## Ge2SSe in R-3m
PET-OMAD-S (machine-learned potential) results
cell volume (hexagonal axes): 242.8 Å³
number of formula units Z: 3

## Fe3PdSb4 in P63/mmc
r2SCAN results
cell volume: 305.3 Å³
number of formula units Z: 2

## rhombohedral Cr<sub>2</sub>O<sub>11</sub>Ta<sub>2</sub> in R-3m, No. 166
r²SCAN+U+rVV10 results
cell volume (hexagonal axes): 630.0 Å³
number of formula units Z: 3
volume per atom: 14.00 Å³

## V2O5 in P4/nmm
HSE06 results
cell volume: 195.9 Å³
number of formula units Z: 2

## orthorhombic CuRbSeSiTe<sub>2</sub> in C222<sub>1</sub>, No. 20
r²SCAN+rVV10 results
cell volume (24 atoms): 722.6 Å³
volume per atom: 30.11 Å³

## L21 Pd<sub>2</sub>SnY
r²SCAN+SOC results
cell volume: 307.6 Å³
number of formula units Z: 4
volume per atom: 19.23 Å³

## orthorhombic O<sub>6</sub>Pb<sub>2</sub>SnZr in Imm2, No. 44
r2SCAN results
cell volume (20 atoms): 285.8 Å³
volume per atom: 14.29 Å³

## Ba3W2O9 in R-3c
LDA results
cell volume (hexagonal axes, Z = 6): 1192 Å³
volume per atom: 14.18 Å³

## orthorhombic MgO<sub>3</sub>Zn<sub>2</sub> in Cmc2<sub>1</sub>, No. 36
r2SCAN results
cell volume: 283.4 Å³
number of atoms in the cell: 24

## trigonal Be<sub>2</sub>CdTe<sub>4</sub>Zn in P3m1, No. 156
PBEsol results
cell volume: 211.3 Å³
number of atoms in the cell: 8

## tetradymite Bi<sub>14</sub>S<sub>8</sub>Te<sub>13</sub> in R-3, No. 148
HSE06+D3 results
cell volume (hexagonal axes, Z = 3): 3107 Å³
volume per atom: 29.59 Å³

## trigonal Be<sub>2</sub>F<sub>5</sub>Rb in P321, No. 150
r2SCAN results
cell volume: 115.0 Å³
number of atoms in the cell: 8
volume per atom: 14.38 Å³

## orthorhombic CdMgO<sub>4</sub>Sn in Imma, No. 74
r2SCAN results
cell volume (Z = 4): 355.0 Å³
volume per atom: 12.68 Å³

## hexagonal NZr<sub>3</sub> in P6<sub>3</sub>22, No. 182
r2SCAN results
cell volume: 146.5 Å³
number of atoms in the cell: 8

## trigonal B<sub>2</sub>GaNP<sub>2</sub> in P3m1, No. 156
r2SCAN results
cell volume (Z = 1): 70.64 Å³
volume per atom: 11.77 Å³

## tetragonal Cl<sub>2</sub>Cs<sub>2</sub>H<sub>2</sub>Sr in I4/mmm, No. 139
r²SCAN+rVV10 results
cell volume: 419.9 Å³
number of atoms in the cell: 14